Simulation summary

We ran r2SCAN meta-GGA on orthorhombic LiAgO (space group Cmmm) and found that its unit cell volume (12 atoms) is 145.1 Å³.
When orthorhombic Hf4TiW (space group Amm2) is calculated with r2SCAN+SOC, the unit-cell volume is 244.1 Å³ and the number of atoms in the cell is 12.
When YbVO4 (space group I41/amd) is calculated with HSE06+D3, the volume of the unit cell is 303.1 Å³ and the number of formula units Z is 4.
We ran r2SCAN meta-GGA on orthorhombic LaAl3C3 (space group Pnma) and found that its volume of the conventional unit cell is 377.2 Å³ and its number of formula units Z is 4.
When AgCu2Ti (space group I-4m2) is calculated with r2SCAN meta-GGA, the volume of the conventional unit cell is 113.1 Å³ and the number of formula units Z is 2.
We ran r2SCAN meta-GGA on tetragonal Ti2Co2Cu2GaAl (space group P-4m2) and found that its conventional cell volume is 101.5 Å³, its number of formula units Z is 1 and its volume per atom is 12.68 Å³.
We ran r2SCAN+rVV10 on monoclinic LaBiNb2O8 (space group C2) and found that its conventional cell volume is 318.0 Å³ and its number of formula units Z is 2.
When tetragonal HfZr2Al (space group I4/mmm) is calculated with optB88-vdW, the unit cell volume is 169.0 Å³ and the number of formula units Z is 2.
When SrYMg4 (space group P63mc) is calculated with DFT (PBEsol), the unit cell volume is 331.5 Å³ and the number of formula units Z is 2.
We ran PET-MAD-S 1.6 (machine-learned potential) on hexagonal Cd2SrBr6 (space group P-62m) and found that its cell volume is 252.2 Å³, its number of atoms in the cell is 9 and its volume per atom is 28.02 Å³.
We ran HSE12s on monoclinic NiAl5 (space group C2/m) and found that its unit cell volume (12 atoms) is 176.3 Å³.
We ran r2SCAN meta-GGA on orthorhombic LaAuGa2 (space group Cmcm) and found that its conventional cell volume is 335.4 Å³ and its number of atoms in the cell is 16.
When rhombohedral Cd (cadmium) (space group R-3m) is calculated with r2SCAN+rVV10, the cell volume (hexagonal axes) is 64.44 Å³ and the number of atoms in the cell is 3.
We ran PBE+U on triclinic Na4CrO4 (space group P-1) and found that its cell volume (18 atoms) is 255.4 Å³ and its volume per atom is 14.19 Å³.
We ran rev-vdW-DF2 on monoclinic SnTeSe4 (space group C2/m) and found that its conventional cell volume (Z = 2) is 321.0 Å³.
We ran r2SCAN+rVV10 on monoclinic Sr12Ca4BiAs3Te10 (space group Pm) and found that its unit cell volume (30 atoms) is 1066 Å³.